{"compound": "YBiSn2O7", "space_group": "Imma", "system": "holes", "method": "HSE06+SOC", "highest power factor over relaxation time (300 K) [×10¹⁰ W/(m K² s)]": 5.0, "highest power factor over relaxation time (600 K) [×10¹⁰ W/(m K² s)]": 15, "highest power factor over relaxation time (900 K) [×10¹⁰ W/(m K² s)]": 26}
{"compound": "In2SnTe4", "space_group": "I-4", "system": "valence-band holes", "method": "r2SCAN+SOC", "remark": "The undoped crystal's own electrons and holes change the coefficient by 10 μV/K or more up to 10¹⁹ per cm³ at 600 K and up to 10¹⁹ at 900 K, and the second set's often at heavier doping and lower temperature too. Those values, of which some even have their sign reversed, hang on the gap, and on giving electrons and holes the same relaxation time. r2SCAN usually makes a gap too narrow. HSE06 gives these bands a gap of 0.66 eV", "highest power factor over relaxation time (300 K) [×10¹⁰ W/(m K² s)]": 20, "highest power factor over relaxation time (600 K) [×10¹⁰ W/(m K² s)]": 46, "highest power factor over relaxation time (900 K) [×10¹⁰ W/(m K² s)]": 62}